Computed values

With B3LYP, we obtain for Al3 B2 Li5 Te10 [#82] a magnetic moment of 0.0 μ_B/atom. With r2SCAN+rVV10 with HSE06 band edges, we obtain for a Zn vacancy defect (VZn) in Te1 Zn1 (in the growth that favours it most) (remark: further charges may be stable) a formation energy with the Fermi level at midgap of 0.21 eV. Calculations on an O vacancy in 2H-BaNiO3 [P6_3/mmc] (growth conditions most conducive to defect formation) with r2SCAN with HSE06 band edges yield a defect formation energy ΔH<sub>D</sub>,q (q = +2, E<sub>F</sub> = E<sub>V</sub>) of -2.31 eV, a defect formation energy ΔH<sub>D</sub>,q (q = +1, E<sub>F</sub> = E<sub>V</sub>) of -1.22 eV, a defect formation energy ΔH<sub>D</sub>,q (q = 0, E<sub>F</sub> = E<sub>V</sub>) of 0.58 eV and a defect formation energy ΔH<sub>D</sub>,q (q = -1, E<sub>F</sub> = E<sub>V</sub>) of 3.04 eV. With HSE06, we obtain for ZnBeSi2N4 [Pc] a HSE06 minimum same-k energy spacing from the lowest conduction band to the next near the conduction band minimum (up to 5 eV) of 0.83 eV. Calculations on Mg1 Pt2 Sr1 Ti1 [#119] with r²SCAN (remark: metallic, and in good metals electrons carry most of the heat) yield an electronic part of the thermal conductivity at room temperature derived from the electrical resistivity via the W–F law of 14 W/(m K), a B/G ratio of 3.20, a longitudinal elastic wave velocity (v<sub>l</sub>) of 3.92 km s⁻¹, a shear wave velocity of 1.84 km s⁻¹, a mean sound velocity v<sub>m</sub> of 2.07 km s⁻¹, a Θ<sub>D</sub> of 223 K and a lower limit of lattice thermal conductivity of 0.55 W/(m K). With r²SCAN, we obtain for KBiMgF6 [P-31c] an effective hole mass parallel to the ab plane of 7.3 m₀. Calculations on Ir3 Si5 Y2 [#72] with r²SCAN yield an interband part of Im ε(ω) at a photon energy of 0.5 eV of 72, an interband part of Im ε(ω) at a photon energy of 0.75 eV of 38, an interband part of Im ε(ω) at a photon energy of 1 eV of 25, an interband part of Im ε(ω) at a photon energy of 1.25 eV of 19, an interband part of Im ε(ω) at a photon energy of 1.5 eV of 19 and an interband part of Im ε(ω) at a photon energy of 2 eV of 12. Calculations on Ba2 Ca1 Pt9 [#166] with r²SCAN yield a plasma frequency of 2.98 eV, an rms electron group velocity at E<sub>F</sub> of 3.29 ×10⁵ m/s, a product of resistivity and mean free path of 21.4 ×10⁻¹⁶ Ω m², a lowest free-carrier plasma energy of 2.29 eV, a largest principal plasma frequency of 3.27 eV and a product of bulk resistivity and mean free path (ρ<sub>0λ</sub>) along the optimal axis of 19.0 ×10⁻¹⁶ Ω m². Calculations on Br6 Na1 Ta1 [#148] with r2SCAN+rVV10 yield an average electron effective mass of 2.10 m₀. Calculations on a defect pair of an In substitutional on Zn and a Zn vacancy defect (InZn–VZn) in O1 Zn1 with HSE06 yield a magnetic moment (q = +1) of 2 μ_B, a magnetic moment (q = 0) of 1 μ_B and a magnetic moment (q = -1) of 0 μ_B. Calculations on Ba1 Sn1 [#63] with PBEsol with spin–orbit coupling yield an electron–phonon coupling constant λ of 0.19, a proportion of the total e-ph coupling strength λ carried by the three lowest-lying branches of 33 %, a SC transition temperature (Tc) of 0.00 K, an anisotropic superconducting transition temperature of 0.00 K, a phonon-enhanced Sommerfeld coefficient of 1.9 mJ/(K² mol of formula units) and a spin-summed density of states at the Fermi energy of 0.34 per eV per atom. Calculations on Hf1 Si1 Ti1 [#129] with LDA yield a density of electronic states g(E) within roughly 0.2 eV on either side of the Fermi level of 0.799 states/eV per atom. With r²SCAN, we obtain for Mn1 P3 [#62] a d ln μ/d ln V of the magnetic moment μ of 2.45 and a bulk modulus −V(∂P/∂V) of 99.3 GPa. Calculations on Nb3 S1 Se1 [#63] with r2SCAN+D3(BJ) yield an enthalpy of formation of -0.8 eV atom⁻¹. With r²SCAN, we obtain for Ge2 Mg1 Y2 [#127] a mean atomic volume of 22 Å³/atom. Calculations on Ca1 F8 Hg3 [#221] with HSE06+BSE yield an exciton binding energy (lowest direct state) of 0.793 eV and a 589 nm refractive index with excitonic contributions included of 1.787. With r²SCAN, we obtain for C1 Co1 Ga2 Ta3 [#227] a tantalum 5d occupation number per atom of 3.9, a tantalum 5d band centre (filled states only, Fermi level at zero) of -3.23 eV, a cobalt 3d occupation number per atom of 7.9, a cobalt 3d band centre (filled states only, Fermi level at zero) of -1.86 eV, a gallium 4s occupation number per atom of 1.0 and a gallium 4s band centre (filled states only, Fermi level at zero) of -7.73 eV. With r²SCAN, we obtain for the (201) surface of Ti8ON3 [C2/m] a specific surface energy of 1.9 J/m^2. With r²SCAN, we obtain for La1 N3 W1 [#38] an electric field gradient V<sub>zz</sub> at W of 28.0 ×10²¹ V/m² and an asymmetry parameter of the electric field gradient at W of 0.00. With r²SCAN, we obtain for Bi2 Gd1 Mn1 [#129] a mean atomic volume of 27 Å³/atom. With r²SCAN, we obtain for Hf5 Ru4 Ta1 [#123] a real part of the dielectric constant at a wavelength of 633 nm of 2.9 and an optical dielectric constant (imaginary part, 633 nm) of 24. Calculations on Mg1 Pd6 Ti5 [#71] with r²SCAN yield a magnetic moment of 0.0 μ_B/atom. Calculations on Co2 Fe1 Zn1 [#123] with r²SCAN yield a magnetic moment of 0.0 μ_B/atom. With r²SCAN, we obtain for Au2 In1 La1 Sn1 [#129] an electric field gradient V<sub>zz</sub> at La of 4.86 ×10²¹ V/m², an asymmetry parameter of the electric field gradient at La of 0.00, a magnitude of C<sub>Q</sub>(La) of 24.2 MHz, a highest nuclear quadrupole resonance frequency of lanthanum of 5.18 MHz, an electric field gradient V<sub>zz</sub> at In of -5.31 ×10²¹ V/m² and an asymmetry parameter of the electric field gradient at In of 0.00. With r²SCAN, we obtain for K5 Pb24 [#217] a potassium 3p occupation number per atom of 6.0, a potassium 3p band centre (filled states only, Fermi level at zero) of -15.58 eV, a lead 6s occupation number per atom of 1.8, a lead 6s band centre (filled states only, Fermi level at zero) of -8.31 eV, a lead 6p occupation number per atom of 2.3 and a lead 6p band centre (filled states only, Fermi level at zero) of -2.45 eV. With r2SCAN+rVV10, we obtain for V<sub>3</sub>Ge(111) deposited on Ba<sub>2</sub>NF(0001) (remark: this method failed a lab check: work of separation) a work of separation W<sub>sep</sub> of 1.32 J/m^2. With PBEsol, we obtain for S2 Se1 Zn3 [#156] (+1.5% biaxial strain in the (0001) plane) a mean atomic volume of 21 Å³/atom. With r2SCAN+rVV10, we obtain for I2 Se2 Ti1 [#2] a mean atomic volume of 30 Å³/atom. With r²SCAN, we obtain for Pd1 Rh1 W1 [#63] an unscreened free-carrier plasma energy ħω_p of 5.24 eV, a minimum unscreened plasma energy over polarizations of 3.82 eV, a lowest bulk plasmon energy of 10.13 eV, an α<sub>s</sub> (opaque sample) of 38 %, a daylight transmittance of a 10 nm film of 13 % and a hyperbolic spectral bandwidth Δ(ħω) of 0.00 eV. With HSE06, we obtain for a Ge substitutional on Sn (GeSn) in Mo1 Sn2 [#140] (1 in 16) a density of electronic states g(E) within roughly 0.4 eV on either side of the Fermi level of 0.281 states/eV per atom. Calculations on Sc2CuIn8 [P4/mmm] with r²SCAN yield a DOS at E<sub>F</sub> of 0.39 per eV per atom. Calculations on Cu2 S1 Y8 [#12] with r²SCAN yield a magnitude of C<sub>Q</sub>(S) of 1.64 MHz and a highest nuclear quadrupole resonance frequency of sulfur of 0.820 MHz.